Computed values

crystal & space group & theory & result \\
\hline
TaSrSO$_{7}$ & #2 & r2SCAN & unit cell volume 568.4 Å³; number of atoms in the cell 40; volume per atom 14.21 Å³ \\
Ni$_{3}$CoY$_{4}$Sb$_{4}$ & #215 & PBEsol & volume of the conventional unit cell 246.6 Å³; number of atoms in the cell 12 \\
SnTe$_{3}$ & #123 & SCAN & unit cell volume 126.5 Å³; number of formula units Z 1 \\
phosphorus trifluoride & #198 & r²SCAN+D4 & unit cell volume (Z = 4) 287.8 Å³ \\
Nb$_{4}$Ca$_{3}$KO$_{12}$ & #204 & r2SCAN & cell volume V 496.4 Å³; number of formula units Z 2 \\
NbRuO$_{4}$ & #109 & r2SCAN & volume of the unit cell 268.1 Å³; number of atoms in the cell 24 \\
Mo3Ti2S5Se5 & Cm & rVV10 & cell volume (30 atoms) 621.8 Å³ \\
NaH & Fm-3m & LDA & unit cell volume 103.7 Å³; number of atoms in the cell 8; volume per atom 12.97 Å³ \\
RePSe & P21/c & r2SCAN & unit cell volume 200.0 Å³; number of formula units Z 4 \\
TaPb$_{2}$ScO$_{6}$ & #38 & SevenNet-l3i5 (machine-learned potential) & unit cell volume 284.5 Å³; number of formula units Z 2; volume per atom 14.22 Å³ \\
Pb$_{3}$Hf$_{3}$C$_{4}$Ge$_{2}$ & #25 & PBEsol & unit-cell volume (Z = 1) 242.4 Å³ \\
CaPt3Si2 & C2/m & r2SCAN & cell volume 604.1 Å³; number of formula units Z 6 \\